Computed values

With r2SCAN+rVV10 with HSE06 band edges, we obtain for the point defect H_i in HgIn4P4S in R3m (in the growth that favours it most) a formation energy for E_F in the middle of the band gap of 0.98 eV. Calculations on the point defect Si_Al in Ag2AlBS4 in I-4 (in the growth that favours it most) with r2SCAN with HSE06 band edges (remark: further charges may be stable) yield a formation energy for E_F in the middle of the band gap of 1.14 eV. With r2SCAN+rVV10 with HSE06 band edges, we obtain for S vacancy in Sr2SnS4 in Ama2 (site 4b at 0.25 0.07 0.81, in the growth that favours it most) (remark: further charges may be stable) a formation energy for E_F in the middle of the band gap of 1.24 eV. With r2SCAN+rVV10 with HSE06 band edges, we obtain for S on O's site in C20H14N2O2 in P-1 (site 2i at 0.41 0.47 0.73, in equilibrium with the phases into which the crystal would decompose) a formation energy for E_F in the middle of the band gap of 0.49 eV.